Simulation summary

At the r2SCAN level, Hf₂Fe₂Ge₂C (C2/m) shows a nearest neighbours (Fe–C) of 1.87 Å, a nearest neighbours (Fe–Ge) of 2.38 Å and a nearest neighbours (Hf–C) of 2.38 Å.
According to r²SCAN+rVV10, C₂₄H₃₂N₁₀O₁₀Zn (P1̄) has a mean electron mass of 18.00 m_e.
At the r2SCAN level, Na2Cr3NbSe8 (P2/m) shows a field gradient Vzz (Na) of -0.57 ×10²¹ V/m², a field gradient's asymmetry (Na) of 0.12, a quadrupole coupling size (Na) of 1.43 MHz, a highest NQR line (Na) of 0.716 MHz, a field gradient Vzz (Nb) of -2.11 ×10²¹ V/m² and a field gradient's asymmetry (Nb) of 0.87.
According to HSE06, RbCeBeSe₄ (P2₁/m) has a computed band gap of 0.00 eV.
According to r2SCAN, UNi2 (P63/mmc) has an interband ε2 (3 eV) of 23 and an interband ε2 (5 eV) of 9.8.
According to PET-OMAD-S (machine-learned potential), TiVGe (Pmmn) (remark: doubtful: it relaxed to a cell whose proportions differ from the given one's by over 8%; without LO-TO splitting) has a top optical phonon of 319 cm-1.
According to r2SCAN, CuScOS (R3̄m) has a hole mass (in the ab plane) of 0.93 m_e and a hole mass (along c) of 6.0 m_e.
According to r²SCAN+rVV10, Fr₂RbInI₆ (Fm3̄m) has a mean electron mass of 0.40 m_e.
According to r2SCAN, KPbGaF₆ (P312) has a r2SCAN gap without the coupling of 4.76 eV.
At the r2SCAN level, Ca₂MgCu₃ (R3̄m) shows a width of hyperbolic range of 0.00 eV and a mean interband ε2 from 800 to 2500 nm of 46.
At the EAM (force field) level, PtAg (R3̄m) (under biaxial strain of +1% in the (0001) plane) shows an energy relative to the unstrained cell of 2.800 meV/atom and a mean in-plane stress, positive in tension of 2.768 GPa.
According to r²SCAN+rVV10, RaTe (Fm3̄m) has a volume of 46.9 Å³/atom.
At the r²SCAN + SOC level, PbICl (Pnma) shows a valence spin splitting of 0.00 meV, a valence spin splitting coefficient α of 0.00 eV Å, a conduction spin splitting of 0.00 meV and a conduction spin splitting coefficient α of 0.00 eV Å.
According to r2SCAN, CaLa₂Sc (P4/mmm) has a states at the Fermi level of 1.18 per eV per atom.
According to r²SCAN+rVV10, C₆H₄CuN₄O₂ (P2₁/c) has a gap slope with pressure of 10.7 meV/GPa, a computed gap slope with log volume of -0.23 eV, a computed least direct gap slope with log volume of -0.39 eV, a log moment slope with log volume of 0.04 and a hydrostatic bulk modulus of 21.6 GPa.
At the r2SCAN level, Y₃Pd (Pnma) shows a percent change of axes for 1 percent of volume (a) of 0.29, a percent change of axes for 1 percent of volume (b) of 0.45 and a percent change of axes for 1 percent of volume (c) of 0.26.
According to r2SCAN, MnAgZn₆ (P4/mmm) has a states at the Fermi level per eV per atom of its element (Mn 3d) of 0.68, a states at the Fermi level per eV per atom of its element (Ag 4d) of 0.037 and a states at the Fermi level per eV per atom of its element (Zn 3d) of 0.006.
At the r²SCAN + SOC level, electron transport in Pt₃Ga₇ (Im3̄m) (remark: The undoped crystal's own electrons and holes change the coefficient by 10 μV/K or more up to 10²¹ per cm³ at 300 K, up to 10²¹ at 600 K and up to 10²¹ at 900 K, and the second set's often at heavier doping and lower temperature too. Those values, of which some even have their sign reversed, hang on the overlap, and on giving electrons and holes the same relaxation time. HSE06 gives these bands no gap) shows a Seebeck coefficient at 600 K (doping 1e+18 per cm³) of -1 μV/K, a Seebeck coefficient at 600 K (doping 1e+19 per cm³) of -1 μV/K, a Seebeck coefficient at 600 K (doping 1e+20 per cm³) of -1 μV/K and a Seebeck coefficient at 600 K (doping 1e+21 per cm³) of 2 μV/K.
According to r2SCAN, Rb₃Cr₂US₆ (C2/m) has a computed band gap with spin-orbit coupling of 0.00 eV.
At the r²SCAN+rVV10 level, YAuSe₂ (Pmn2₁) shows a mean electron mass of 0.37 m_e.
According to r2SCAN, CaRh₂O₄ (Pnma) has a rms displacement along one axis at 298 K (Ca) of 0.071 Å, a rms displacement along one axis at 298 K (Rh) of 0.050 Å and a rms displacement along one axis at 298 K (O) of 0.069 Å.
At the r2SCAN level, In3Ga3N4As2 (P3m1) shows a density of states within about 0.4 eV of the Fermi level of 0.120 states/eV per atom.
At the PBEsol level, YZrZn₂ (P4/mmm) shows a computed band gap of 0.00 eV.
At the r2SCAN level, the (100) surface plane of CdZnS₂ (P4̄m2) (terminated by CdS over ZnS and, on the other side, terminated by ZnS over CdS) shows a mean surface energy of 0.49 J/m², a filled surface states above valence top of 0.13 eV and a mean tensile surface stress averaged over directions of 0.2 N/m.